We ran PET-OMAD-S (machine-learned potential) on tetragonal CaAg<sub>5</sub>In (space group No. 119) and found that its cell volume V is 273.2 Å³, its number of atoms in the cell is 14 and its volume per atom is 19.51 Å³. When cubic Al<sub>31</sub>Bi (space group No. 221) is calculated with DFT-r2SCAN, the cell volume V is 531.8 Å³ and the number of atoms in the cell is 32. When B1 scandium(III) nitride is calculated with LAK, the cell volume V is 93.57 Å³ and the number of formula units Z is 4. We ran AM05 on cubic AuCu<sub>7</sub> (space group No. 225) and found that its cell volume V (32 atoms) is 389.0 Å³. We ran DFT-r2SCAN on orthorhombic Ta<sub>5</sub>B<sub>3</sub> (space group No. 63) and found that its cell volume V is 415.4 Å³ and its number of formula units Z is 4. We ran DFT-r2SCAN on tetragonal AgAlSnTe<sub>4</sub> (space group No. 82) and found that its cell volume V (Z = 2) is 475.6 Å³ and its volume per atom is 33.97 Å³. When orthorhombic Si<sub>2</sub>ZrTiO<sub>8</sub> (space group No. 35) is calculated with MS-PBEl, the cell volume V is 235.8 Å³ and the number of formula units Z is 2. When rhombohedral CaCu<sub>2</sub>In (space group No. 166) is calculated with DFT-HSE06, the cell volume V (hexagonal axes) is 258.2 Å³ and the number of atoms in the cell is 12.